Simulation summary

hexagonal Ni18ZnGa11Al6 (P-62m) was studied in r²SCAN, where its bulk modulus equals 146 GPa. tetragonal YScSn (I4/mmm) was studied in r²SCAN, where its bulk modulus equals 68 GPa. orthorhombic NiMoO(PO4)2 (Pnma) was studied in r²SCAN+U, where its bulk modulus equals 45 GPa. Within r²SCAN, rhombohedral Ta6V7 (R-3m) is found to have a bulk modulus of 208 GPa. orthorhombic Nb5VIrAu (Pmm2) was studied in r²SCAN, where its bulk modulus equals 215 GPa. Within LDA, MgZn2S2Se (I-4m2) is found to have a bulk modulus of 78 GPa. Within r²SCAN, tetragonal BaGa2Sn2 (I4/mmm) is found to have a bulk modulus of 48 GPa. Within MACE-MPA-0 (machine-learned potential), monoclinic MgCd3Hf4N8 (C2) is found to have a bulk modulus of 120 GPa. Within r²SCAN, Ag5Al3 (P3m1) is found to have a bulk modulus of 102 GPa. Within r²SCAN, ilmenite-type CuVO3 (R-3) is found to have a bulk modulus of 168 GPa. trigonal HfZrTiS6 (P312) was studied in HSE06+D3(BJ), where its bulk modulus equals 48 GPa. Ta2VO6 (P42/mnm) was studied in r²SCAN+U, where its bulk modulus equals 206 GPa. Within r²SCAN, tetragonal Sm2Pd2In (P4/mbm) is found to have a bulk modulus of 88 GPa. Within r²SCAN, Ca4In3Ge (Pmm2) is found to have a bulk modulus of 38 GPa. TiCr5 (C2/m) was studied in MACE-MPA-0 (machine-learned potential), where its bulk modulus equals 188 GPa. orthorhombic Bi2O2(TeO3) (Aem2) was studied in r²SCAN+D4, where its bulk modulus equals 51 GPa.